Calculated properties

At the r2SCAN (Freysoldt) level, three-coordinated vacancy in the polar phase of HfO2 (Δμ(O) = −4.5 eV) (remark: Fermi level 2 eV below the conduction edge) shows a formation energy of 1.93 eV.